First-principles data

Calculations on NbMn [R-3m, No. 166] with PET-MAD-S 1.6 (machine-learned potential) yield a conventional cell volume (hexagonal axes) of 88.77 Å³, a number of formula units Z of 3 and a volume per atom of 14.79 Å³.
With PET-OMat-S (machine-learned potential), we obtain for AgSbSe [Pnma, No. 62] a conventional cell volume (12 atoms) of 362.1 Å³.